| crystal | symmetry | system | theory | Néel temperature TN from a fit to the energies of magnetic orderings [K] | measured |
|---|---|---|---|---|---|
| Fe2TiO5 | C2/c | transition: Néel | r2SCAN+U fit to orders, Monte Carlo | 395 | - |
| cubic perovskite thallium manganese chloride | - | - | r2SCAN+U fit to orders, Monte Carlo | 105 | TlMnCl3 (phase not stated): Néel temperature 115 K (EPR) |
| hexagonal manganese(II) oxide | P6_3/mmc | transition: Néel | r2SCAN+U fit to orders, Monte Carlo | 150 | MnO (Fm-3m): Néel temperature 122 K (susceptibility maximum) |
| orthorhombic TlFeO2 | Ima2 | transition: Néel | r2SCAN+U fit to orders, Monte Carlo | 746 | - |